r2SCAN+U gives Cu2CoSiO5 [C2/m] (temp. 300 K) a cubic anharmonic force as a percentage of the harmonic force at classical thermal displacements of 16, a 4ph percentage of the scattering rate of heat-carrying modes of 15 and a percentage of lattice thermal conductivity from wave-like tunnelling of 12.

r2SCAN predicts that LaAl(BO3)2 [R-3] (temp. 300 K) has a cubic anharmonic force as a percentage of the harmonic force at classical thermal displacements of 13, a 4ph percentage of the scattering rate of heat-carrying modes of 11 and a percentage of lattice thermal conductivity from wave-like tunnelling of 8.

r2SCAN gives LiBaAgGeS4 [I-4] (temp. 300 K) a cubic anharmonic force as a percentage of the harmonic force at classical thermal displacements of 19, a 4ph percentage of the scattering rate of heat-carrying modes of 16 and a percentage of lattice thermal conductivity from wave-like tunnelling of 13.

r2SCAN+rVV10 gives AlGeTe3 [P-31m] (temp. 300 K) a cubic anharmonic force as a percentage of the harmonic force at classical thermal displacements of 18, a 4ph percentage of the scattering rate of heat-carrying modes of 5 and a percentage of lattice thermal conductivity from wave-like tunnelling of 4.